Simulation summary

r²SCAN + SOC predicts that triclinic ZnIn2Te3Se (#1) has a spin-orbit split-off energy of 0.71 eV, a VB spin splitting of 6 meV, a valence-band spin-splitting coefficient α of 0.41 eV Å, a spin splitting Δ_CB of 7 meV and a conduction-band spin-splitting coefficient α of 0.39 eV Å.
r²SCAN + SOC gives cubic Sr4Al6O12Te (#217) a spin-orbit split-off energy of 0.58 eV, a VB spin splitting of 0.00 meV and a spin splitting Δ_CB of 0.00 meV.
r²SCAN + SOC gives cubic SrGeF6 (#225) a spin-orbit split-off energy of 0.033 eV, a VB spin splitting of 0.00 meV, a valence-band spin-splitting coefficient α of 0.00 eV Å, a spin splitting Δ_CB of 0.00 meV and a conduction-band spin-splitting coefficient α of 0.00 eV Å.